Compound; Symmetry; Case; Functional; Shear elastic modulus [GPa]; Elastic modulus (E) [GPa]
Fr2LiIrC6N6; Fm-3m, #225; -; r2SCAN+rVV10; 8; 23
YNi2Ge2; I4/mmm; no spin; PBE; 49; 129
Al2AcGe2; I4/mmm, #139; -; r2SCAN; 23; 62
CrMn3B2; Fmm2; -; r2SCAN; 190; 446
WN2; P63/mmc; -; r2SCAN; 240.6; 595
Hg3(BO3)2 (mercury(II) orthoborate); R-3c, #167; -; r2SCAN+rVV10; 20; 52
NiU; Fd-3m, #227; -; r2SCAN; 91.1; 234
Fe2ErSi2; I4/mmm, #139; -; PBE; 71; 184